Computed values

CaGa2O4 [Pna2_1, No. 33], Ga vacancy, site 4a at 0.15 0.24 0.35 by r²SCAN with HSE06 band edges (remark: further charges may be stable) => transition level above valence band (-1/-3) 2.49 eV, transition level below conduction band (-1/-3) 2.38 eV
CdGeN2 [I-42d, No. 122], N vacancy by HSE06 (remark: further charges may be stable) => transition level above valence band (+3/+1) 0.56 eV, transition level below conduction band (+3/+1) 1.46 eV, transition level above valence band (+1/0) 2.01 eV, transition level below conduction band (+1/0) 0.02 eV
Ba2VN3 [Cmce, No. 64], W replacing vanadium by r²SCAN with HSE06 band edges (remark: further charges may be stable) => transition level above valence band (+1/0) 2.32 eV
Y5ScN6 [C2/m, No. 12], Y self-interstitial by r²SCAN with HSE06 band edges (remark: further charges may be stable) => transition level above valence band (+3/+2) 1.06 eV, transition level below conduction band (+3/+2) 0.01 eV, transition level above valence band (+2/+1) 1.06 eV, transition level below conduction band (+2/+1) 0.00 eV, transition level above valence band (+1/0) 1.07 eV, transition level below conduction band (+1/0) 0.00 eV